Calculated properties

We ran r²SCAN on La3Pd6Al2 (Im-3m) and found that its unit cell volume (Z = 4) is 906.0 Å³. We ran r²SCAN+D4 on Ba2Ag (I4/mmm) and found that its unit cell volume (6 atoms) is 257.9 Å³. We ran r²SCAN on Y2Se3S (Pc) and found that its unit cell volume (12 atoms) is 270.2 Å³ and its volume per atom is 22.52 Å³. When InGa3P2Sb2 (C2) is calculated with revPBE0, the unit cell volume is 414.3 Å³ and the number of atoms in the cell is 16. When Nb2Te2S (P21/m) is calculated with r²SCAN, the unit cell volume is 269.6 Å³, the number of atoms in the cell is 10 and the volume per atom is 26.96 Å³. When Ti3AlC2 (P63/mmc) is calculated with HSE06, the unit cell volume is 150.0 Å³ and the number of atoms in the cell is 12. We ran r²SCAN+rVV10 on Bi3SbTe6 (R3m) and found that its unit cell volume (hexagonal axes) is 1040 Å³ and its number of formula units Z is 3. We ran PET-OMAD-S (machine-learned potential) on Cu2ZnZrS4 (I-42m) and found that its unit cell volume is 308.5 Å³, its number of formula units Z is 2 and its volume per atom is 19.28 Å³. We ran HSE06 on Dy2O2(CO3) (Cmcm) and found that its unit cell volume (32 atoms) is 386.2 Å³ and its volume per atom is 12.07 Å³. We ran GFN1-xTB (tight binding) on SnSi9 (Imm2) and found that its unit cell volume (20 atoms) is 454.8 Å³ and its volume per atom is 22.74 Å³. We ran r²SCAN+U on NiFe2TcO6 (R3) and found that its unit cell volume (hexagonal axes) is 310.2 Å³, its number of formula units Z is 3 and its volume per atom is 10.34 Å³. We ran r²SCAN on BaSrTiSnO6 (Pmm2) and found that its unit cell volume (10 atoms) is 131.4 Å³ and its volume per atom is 13.14 Å³. When IrSeF (P3m1) is calculated with r²SCAN+D3(BJ), the unit cell volume (Z = 1) is 49.64 Å³. When AgNi2Ga (P4/mmm) is calculated with MACE-MPA-0 (machine-learned potential), the unit cell volume (4 atoms) is 53.12 Å³. We ran r²SCAN+rVV10 on Rb3CeP2S8 (P21) and found that its unit cell volume (Z = 2) is 750.7 Å³. When TiMoN2 (P-6) is calculated with PBE, the unit cell volume (Z = 3) is 127.1 Å³.